LiBiF₆ [P312] was studied in DFT-PBEsol, where its unit cell volume (Z = 1) equals 106.8 Å³.